At the r2SCAN+rVV10 level, tetragonal Hg<sub>4</sub>TeSe<sub>2</sub>S in I-42m shows a Te-site V<sub>zz</sub> of -2.99 ×10²¹ V/m², an EFG asymmetry (Te) of 0.00, a Se-site V<sub>zz</sub> of -1.14 ×10²¹ V/m², an EFG asymmetry (Se) of 0.00, a S-site V<sub>zz</sub> of 1.96 ×10²¹ V/m² and an EFG asymmetry (S) of 0.00.
According to r²SCAN, triclinic lanthanum cobalt nitride (LaCoN<sub>3</sub>) in P-1 has a La-site V<sub>zz</sub> of -10.2 ×10²¹ V/m², an EFG asymmetry (La) of 0.95, a modulus of the lanthanum nuclear quadrupole coupling e²Qq/h of 50.6 MHz, a highest zero-field quadrupole resonance frequency of the La nuclei of 9.79 MHz, a Co-site V<sub>zz</sub> of 4.68 ×10²¹ V/m² and an EFG asymmetry (Co) of 0.93.
At the r²SCAN level, cubic intermetallic Y<sub>4</sub>AgGa<sub>12</sub> in Im-3m shows an Y-site V<sub>zz</sub> of 4.67 ×10²¹ V/m², an EFG asymmetry (Y) of 0.00 and an Ag-site V<sub>zz</sub> of 0.00 ×10²¹ V/m².
At the r²SCAN level, hexagonal scandium zinc aluminum germanide (Sc<sub>3</sub>ZnAl<sub>3</sub>Ge<sub>2</sub>) in P-62m shows a Sc-site V<sub>zz</sub> of 0.76 ×10²¹ V/m², an EFG asymmetry (Sc) of 0.38, a modulus of the scandium nuclear quadrupole coupling e²Qq/h of 4.07 MHz, a highest zero-field quadrupole resonance frequency of the Sc nuclei of 0.858 MHz, a Zn-site V<sub>zz</sub> of -1.98 ×10²¹ V/m² and an EFG asymmetry (Zn) of 0.00.
According to r²SCAN, orthorhombic intermetallic Nb<sub>14</sub>WMo in Cmmm has a W-site V<sub>zz</sub> of 2.41 ×10²¹ V/m², an EFG asymmetry (W) of 0.02, a Mo-site V<sub>zz</sub> of 1.62 ×10²¹ V/m², an EFG asymmetry (Mo) of 0.07, a modulus of the molybdenum nuclear quadrupole coupling e²Qq/h of 0.864 MHz and a highest zero-field quadrupole resonance frequency of the Mo nuclei of 0.259 MHz.
According to r2SCAN+rVV10, RbAgYCl6 in C2 has a Rb-site V<sub>zz</sub> of -1.67 ×10²¹ V/m², an EFG asymmetry (Rb) of 0.15, a modulus of the rubidium nuclear quadrupole coupling e²Qq/h of 5.38 MHz, a highest zero-field quadrupole resonance frequency of the Rb nuclei of 2.70 MHz, an Ag-site V<sub>zz</sub> of -9.49 ×10²¹ V/m² and an EFG asymmetry (Ag) of 0.03.
According to r2SCAN+rVV10, monoclinic C<sub>14</sub>H<sub>10</sub>Br<sub>2</sub>Cu<sub>2</sub>N<sub>4</sub> in P2<sub>1</sub>/c has a Cu-site V<sub>zz</sub> of 4.49 ×10²¹ V/m², an EFG asymmetry (Cu) of 0.76, a modulus of the copper nuclear quadrupole coupling e²Qq/h of 23.9 MHz, a highest zero-field quadrupole resonance frequency of the Cu nuclei of 13.1 MHz, a Br-site V<sub>zz</sub> of -12.1 ×10²¹ V/m² and an EFG asymmetry (Br) of 0.46.
According to r2SCAN+rVV10, monoclinic rubidium plutonium tin selenide (Rb<sub>2</sub>PuSnSe<sub>4</sub>) in P2/m has a Sn-site V<sub>zz</sub> of 1.46 ×10²¹ V/m² and an EFG asymmetry (Sn) of 0.05.
According to r²SCAN, monoclinic potassium thorium fluoride (KThF<sub>5</sub>) in C2/c has a K-site V<sub>zz</sub> of -1.08 ×10²¹ V/m², an EFG asymmetry (K) of 0.06, a modulus of the potassium nuclear quadrupole coupling e²Qq/h of 1.57 MHz, a highest zero-field quadrupole resonance frequency of the K nuclei of 0.787 MHz, a Th-site V<sub>zz</sub> of -25.4 ×10²¹ V/m² and an EFG asymmetry (Th) of 0.87.
At the r²SCAN level, monoclinic lithium yttrium rhenium nitride (Li<sub>2</sub>YReN<sub>4</sub>) in C2 shows an Y-site V<sub>zz</sub> of 5.88 ×10²¹ V/m², an EFG asymmetry (Y) of 0.43, a Re-site V<sub>zz</sub> of 20.5 ×10²¹ V/m², an EFG asymmetry (Re) of 0.79, a modulus of the rhenium nuclear quadrupole coupling e²Qq/h of 961 MHz and a highest zero-field quadrupole resonance frequency of the Re nuclei of 263 MHz.
At the r²SCAN level, monoclinic platinum zinc silicide (Pt<sub>2</sub>ZnSi<sub>2</sub>) in C2/m shows a Zn-site V<sub>zz</sub> of -11.1 ×10²¹ V/m², an EFG asymmetry (Zn) of 0.48, a modulus of the zinc nuclear quadrupole coupling e²Qq/h of 32.9 MHz, a highest zero-field quadrupole resonance frequency of the Zn nuclei of 9.47 MHz and a Si-site V<sub>zz</sub> of 2.63 ×10²¹ V/m².
According to r²SCAN, trigonal thallium indium rhenium oxide (TlInRe<sub>2</sub>O<sub>8</sub>) in P-3m1 has a Tl-site V<sub>zz</sub> of -11.1 ×10²¹ V/m², an EFG asymmetry (Tl) of 0.00, an In-site V<sub>zz</sub> of -3.27 ×10²¹ V/m², an EFG asymmetry (In) of 0.00, a modulus of the indium nuclear quadrupole coupling e²Qq/h of 61.0 MHz and a highest zero-field quadrupole resonance frequency of the In nuclei of 10.2 MHz.
According to r²SCAN, tetragonal intermetallic Sc<sub>6</sub>HfAl in P4/mmm has a Hf-site V<sub>zz</sub> of -1.75 ×10²¹ V/m², an EFG asymmetry (Hf) of 0.95, a modulus of the hafnium nuclear quadrupole coupling e²Qq/h of 143 MHz, a highest zero-field quadrupole resonance frequency of the Hf nuclei of 27.6 MHz, an Al-site V<sub>zz</sub> of -1.07 ×10²¹ V/m² and an EFG asymmetry (Al) of 0.15.
At the r2SCAN+rVV10 level, trigonal rubidium sodium technetium chloride (RbNaTcCl<sub>6</sub>) in P-31c shows a Rb-site V<sub>zz</sub> of -1.90 ×10²¹ V/m², an EFG asymmetry (Rb) of 0.00, a modulus of the rubidium nuclear quadrupole coupling e²Qq/h of 6.13 MHz, a highest zero-field quadrupole resonance frequency of the Rb nuclei of 3.06 MHz, a Na-site V<sub>zz</sub> of 0.38 ×10²¹ V/m² and an EFG asymmetry (Na) of 0.01.
At the r²SCAN level, Cd4SiS6 in Cc shows a Si-site V<sub>zz</sub> of 0.75 ×10²¹ V/m² and an EFG asymmetry (Si) of 1.
At the r2SCAN+rVV10 level, orthorhombic GeSbTe in Pnna shows a Sb-site V<sub>zz</sub> of -19.6 ×10²¹ V/m², an EFG asymmetry (Sb) of 0.23, a modulus of the antimony nuclear quadrupole coupling e²Qq/h of 257 MHz, a highest zero-field quadrupole resonance frequency of the Sb nuclei of 76.2 MHz, a Te-site V<sub>zz</sub> of -57.6 ×10²¹ V/m² and an EFG asymmetry (Te) of 0.36.
At the r²SCAN level, tetragonal palladium platinum germanide (Pd<sub>2</sub>PtGe) in P4/mmm shows a Pd-site V<sub>zz</sub> of -8.83 ×10²¹ V/m², an EFG asymmetry (Pd) of 0.14, a modulus of the palladium nuclear quadrupole coupling e²Qq/h of 141 MHz, a highest zero-field quadrupole resonance frequency of the Pd nuclei of 42.1 MHz and an EFG asymmetry (Ge) of 0.00.
According to r²SCAN, Pd2CuZn5 in I4/mmm has a Pd-site V<sub>zz</sub> of 1.64 ×10²¹ V/m², an EFG asymmetry (Pd) of 0.00, a modulus of the palladium nuclear quadrupole coupling e²Qq/h of 26.2 MHz, a highest zero-field quadrupole resonance frequency of the Pd nuclei of 7.85 MHz, a Cu-site V<sub>zz</sub> of -2.03 ×10²¹ V/m² and an EFG asymmetry (Cu) of 0.00.
At the r2SCAN+rVV10 level, monoclinic potassium lanthanum protactinium sulfide (K<sub>2</sub>La<sub>2</sub>PaS<sub>6</sub>) in C2/m shows a K-site V<sub>zz</sub> of -1.16 ×10²¹ V/m², an EFG asymmetry (K) of 0.12, a modulus of the potassium nuclear quadrupole coupling e²Qq/h of 1.68 MHz, a highest zero-field quadrupole resonance frequency of the K nuclei of 0.844 MHz, a La-site V<sub>zz</sub> of 8.00 ×10²¹ V/m² and an EFG asymmetry (La) of 0.04.
According to r²SCAN, orthorhombic intermetallic VZn<sub>2</sub> in Cmcm has a V-site V<sub>zz</sub> of -0.32 ×10²¹ V/m², an EFG asymmetry (V) of 0.45, a modulus of the vanadium nuclear quadrupole coupling e²Qq/h of 0.403 MHz and a highest zero-field quadrupole resonance frequency of the V nuclei of 0.085 MHz.
According to r²SCAN, monoclinic francium rubidium zinc oxide (FrRb<sub>5</sub>Zn<sub>2</sub>O<sub>5</sub>) in Cm has a Fr-site V<sub>zz</sub> of 12.9 ×10²¹ V/m² and an EFG asymmetry (Fr) of 0.64.
At the r2SCAN+rVV10 level, rhombohedral AlSiSe in R-3m shows a Se-site V<sub>zz</sub> of -11.0 ×10²¹ V/m² and an EFG asymmetry (Se) of 0.00.
According to r²SCAN, tetragonal barium platinum gallium germanide (BaPt<sub>2</sub>GaGe) in P4/nmm has a Ga-site V<sub>zz</sub> of -1.49 ×10²¹ V/m², an EFG asymmetry (Ga) of 0.00, a modulus of the gallium nuclear quadrupole coupling e²Qq/h of 6.16 MHz, a highest zero-field quadrupole resonance frequency of the Ga nuclei of 3.08 MHz and an EFG asymmetry (Ge) of 0.00.
At the r²SCAN level, tetragonal intermetallic La<sub>2</sub>RuPt<sub>3</sub>Ga<sub>4</sub> in P-4m2 shows a La-site V<sub>zz</sub> of 1.91 ×10²¹ V/m², a modulus of the lanthanum nuclear quadrupole coupling e²Qq/h of 9.50 MHz, a highest zero-field quadrupole resonance frequency of the La nuclei of 2.03 MHz, a Ru-site V<sub>zz</sub> of 6.68 ×10²¹ V/m² and an EFG asymmetry (Ru) of 0.00.
At the r2SCAN+rVV10 level, triclinic strontium cerium silver bromide (SrCeAg<sub>2</sub>Br<sub>8</sub>) in P-1 shows an Ag-site V<sub>zz</sub> of -8.84 ×10²¹ V/m², an EFG asymmetry (Ag) of 0.39, a Sr-site V<sub>zz</sub> of 4.50 ×10²¹ V/m², an EFG asymmetry (Sr) of 0.74, a modulus of the strontium nuclear quadrupole coupling e²Qq/h of 33.2 MHz and a highest zero-field quadrupole resonance frequency of the Sr nuclei of 5.28 MHz.
At the r²SCAN level, rhombohedral intermetallic Y<sub>3</sub>Ir<sub>7</sub>Ga<sub>2</sub> in R-3m shows a Ga-site V<sub>zz</sub> of -10.1 ×10²¹ V/m², an EFG asymmetry (Ga) of 0.00, a modulus of the gallium nuclear quadrupole coupling e²Qq/h of 41.7 MHz and a highest zero-field quadrupole resonance frequency of the Ga nuclei of 20.8 MHz.
At the r²SCAN level, monoclinic gadolinium sulfide (GdS<sub>2</sub>) in P2<sub>1</sub>/c shows a Gd-site V<sub>zz</sub> of -7.54 ×10²¹ V/m², an EFG asymmetry (Gd) of 0.83, a modulus of the gadolinium nuclear quadrupole coupling e²Qq/h of 231 MHz and a highest zero-field quadrupole resonance frequency of the Gd nuclei of 128 MHz.
At the r2SCAN+rVV10 level, Sr4TlSb3O in I4/mcm shows an O-site V<sub>zz</sub> of -0.20 ×10²¹ V/m², an EFG asymmetry (O) of 0.00, a modulus of the oxygen nuclear quadrupole coupling e²Qq/h of 0.124 MHz and a highest zero-field quadrupole resonance frequency of the O nuclei of 0.037 MHz.
According to r2SCAN+rVV10, triclinic silver mercury neptunium oxide (AgHg<sub>2</sub>NpO<sub>6</sub>) in P-1 has an Ag-site V<sub>zz</sub> of 16.3 ×10²¹ V/m² and an EFG asymmetry (Ag) of 0.97.
According to r2SCAN+rVV10, rhombohedral NbSeCl in R3m has a Nb-site V<sub>zz</sub> of -1.49 ×10²¹ V/m², an EFG asymmetry (Nb) of 0.00, a modulus of the niobium nuclear quadrupole coupling e²Qq/h of 11.6 MHz, a highest zero-field quadrupole resonance frequency of the Nb nuclei of 1.93 MHz, a Se-site V<sub>zz</sub> of -9.77 ×10²¹ V/m² and an EFG asymmetry (Se) of 0.00.
At the r²SCAN level, hexagonal intermetallic BaAuZn in P6<sub>3</sub>/mmc shows a Ba-site V<sub>zz</sub> of -6.15 ×10²¹ V/m², an EFG asymmetry (Ba) of 0.00, a modulus of the barium nuclear quadrupole coupling e²Qq/h of 35.1 MHz, a highest zero-field quadrupole resonance frequency of the Ba nuclei of 17.5 MHz, a Zn-site V<sub>zz</sub> of 8.18 ×10²¹ V/m² and an EFG asymmetry (Zn) of 0.00.
According to r²SCAN, tetragonal intermetallic LaNbRu<sub>2</sub> in P4/mmm has a La-site V<sub>zz</sub> of -22.6 ×10²¹ V/m², an EFG asymmetry (La) of 0.00, a modulus of the lanthanum nuclear quadrupole coupling e²Qq/h of 113 MHz, a highest zero-field quadrupole resonance frequency of the La nuclei of 24.2 MHz, a Nb-site V<sub>zz</sub> of 1.39 ×10²¹ V/m² and an EFG asymmetry (Nb) of 0.00.